Computed values

HSE06 run on TiNiIrSn [I-4m2] finished: cell volume (8 atoms) = 121.1 Å³
HSE06+D3 run on rhombohedral Bi1 Sb1 Se2 Te1 [R3m, #160] finished: cell volume (hexagonal axes) = 417.6 Å³, number of atoms in the cell = 15
LDA run on tetragonal Mg1 Pt2 Sn1 [I4/mmm, #139] finished: cell volume = 130.7 Å³, number of atoms in the cell = 8
PBE run on tetragonal Ge2 S1 Se1 [P4/mmm, #123] finished: cell volume = 85.83 Å³, number of formula units Z = 1
PBEsol run on CaAl2Si2-type BaCd2As2 finished: cell volume (Z = 1) = 133.6 Å³, volume per atom = 26.72 Å³
HISS run on tetragonal Pb1 Ta3 [P4/mmm, #123] finished: cell volume (Z = 1) = 75.89 Å³
r2SCAN+U run on Ca5Cr3O13 [P1] finished: cell volume (Z = 2) = 567.0 Å³
r2SCAN run on Sr4PtO6 [R-3c] finished: cell volume (hexagonal axes, 66 atoms) = 980.8 Å³
optB88-vdW run on monoclinic C1 Ge4 Pb2 Si3 [Cm, #8] finished: cell volume = 450.0 Å³, number of formula units Z = 2, volume per atom = 22.50 Å³
GFN1-xTB (tight binding) run on trigonal As1 Ga3 P2 [P3m1, #156] finished: cell volume (6 atoms) = 137.8 Å³
PET-OMat-S (machine-learned potential) run on tetragonal La5 Se4 Y1 [I4/m, #87] finished: cell volume (Z = 2) = 599.0 Å³
PBEsol run on tetragonal Pb2 Se1 Te1 [P4/mmm, #123] finished: cell volume = 123.5 Å³, number of formula units Z = 1, volume per atom = 30.89 Å³
r2SCAN run on hexagonal La2 Ni2 P1 Sb1 [P-6m2, #187] finished: cell volume = 129.7 Å³, number of atoms in the cell = 6
HSE06 run on hexagonal Ga1 Ru1 Y1 [P-62m, #189] finished: cell volume (9 atoms) = 165.2 Å³
r2SCAN+D4 run on hexagonal Cd2 Hg1 S3 [P63mc, #186] finished: cell volume = 303.9 Å³, number of formula units Z = 2
MACE-MPA-0 (machine-learned potential) run on hexagonal Co1 Cu1 Ti6 [P-6m2, #187] finished: cell volume (Z = 1) = 121.3 Å³